Computed values

## Sr<sub>6</sub>YGa(BO<sub>3</sub>)<sub>6</sub> (R-3)
r2SCAN results
rms displacement at 298 K (B, c): 0.073 Å
rms displacement at 298 K (B, perpendicular to c): 0.078 Å
rms displacement at 298 K (O, c): 0.084 Å
rms displacement at 298 K (O, perpendicular to c): 0.094 Å

## Rb<sub>2</sub>Hg(SeO<sub>3</sub>)<sub>2</sub> (R-3m)
r2SCAN results
rms displacement at 298 K (Rb, c): 0.136 Å
rms displacement at 298 K (Rb, perpendicular to c): 0.147 Å
rms displacement at 298 K (Hg, c): 0.128 Å
rms displacement at 298 K (Hg, perpendicular to c): 0.119 Å
rms displacement at 298 K (Se, c): 0.120 Å
rms displacement at 298 K (Se, perpendicular to c): 0.117 Å